DFT results

[r2SCAN+rVV10 shifted to the HSE06 gap] PtSeO3 in C2/m, no. 12: refractive index at long wavelengths = 2.22, electronic permittivity = 4.94, refractive index at 589 nm = 2.32, birefringence at long wavelengths = 0.226, birefringence at 589 nm = 0.288, onset of direct absorption at 1 per μm = 2.89 eV
[r2SCAN shifted to the HSE06 gap] TaRuAs in F-43m, no. 216: refractive index at long wavelengths = 4.08, electronic permittivity = 16.7, refractive index at 589 nm = 4.87, onset of direct absorption at 1 per μm = 1.94 eV, calculated onset above band gap = 0.61 eV, onset of direct absorption at 10 per μm = 2.64 eV
[r2SCAN+rVV10 shifted to the HSE06 gap] C15H13N3 in P21, no. 4: refractive index at long wavelengths = 1.80, electronic permittivity = 3.25, refractive index at 589 nm = 1.85, birefringence at long wavelengths = 0.151, birefringence at 589 nm = 0.179, Abbe number = 21
[r2SCAN shifted to the HSE06 gap] Li2BaPa2O7 in I4/mmm, no. 139: refractive index at long wavelengths = 1.93, electronic permittivity = 3.71, refractive index at 589 nm = 1.96, birefringence at long wavelengths = 0.047, birefringence at 589 nm = 0.049, Abbe number = 38
[r2SCAN+rVV10 shifted to the HSE06 gap] Na2(NH3)H2 in Cm: refractive index at long wavelengths = 1.56, electronic permittivity = 2.43, refractive index at 589 nm = 1.60, birefringence at long wavelengths = 0.060, birefringence at 589 nm = 0.067, Abbe number = 22
[r2SCAN+rVV10 shifted to the HSE06 gap] RbYGeSe3 in P21/m, no. 11: refractive index at long wavelengths = 2.59, electronic permittivity = 6.72, refractive index at 589 nm = 3.09, birefringence at long wavelengths = 0.488, birefringence at 589 nm = 1.401, onset of direct absorption at 1 per μm = 1.67 eV
[r2SCAN shifted to the HSE06 gap with spin–orbit coupling] lead hexacyanoferrate(II) in P-3, no. 147: refractive index at long wavelengths = 2.02, electronic permittivity = 4.08, refractive index at 589 nm = 2.08, birefringence at long wavelengths = 0.095, birefringence at 589 nm = 0.104, Abbe number = 23
[r2SCAN+U+rVV10 shifted to the HSE06 gap] RbKMn2Br6 in C2/c: refractive index at long wavelengths = 1.71, electronic permittivity = 2.91, refractive index at 589 nm = 1.74, birefringence at long wavelengths = 0.020, birefringence at 589 nm = 0.021, Abbe number = 31
[r2SCAN+U shifted to the HSE06 gap] Y3MnO6 in Cmc21, no. 36: refractive index at long wavelengths = 2.02, electronic permittivity = 4.06, refractive index at 589 nm = 2.07, birefringence at long wavelengths = 0.129, birefringence at 589 nm = 0.139, Abbe number = 19
[r2SCAN+rVV10 shifted to the HSE06 gap] Al2TeSeCl2 in Cm, no. 8: refractive index at long wavelengths = 2.08, electronic permittivity = 4.32, refractive index at 589 nm = 2.16, birefringence at long wavelengths = 0.160, birefringence at 589 nm = 0.209, Abbe number = 18
[r2SCAN shifted to the HSE06 gap] ZrTiRh2Sb2 in Pm, no. 6: refractive index at long wavelengths = 3.91, electronic permittivity = 15.3, refractive index at 589 nm = 5.09, birefringence at long wavelengths = 0.008, birefringence at 589 nm = 0.071, onset of direct absorption at 1 per μm = 2.05 eV
[r2SCAN shifted to the HSE06 gap] Ca2Al3Si3O13 in P21/m: refractive index at long wavelengths = 1.76, electronic permittivity = 3.11, refractive index at 589 nm = 1.87, birefringence at long wavelengths = 0.076, birefringence at 589 nm = 0.153, onset of direct absorption at 1 per μm = 1.96 eV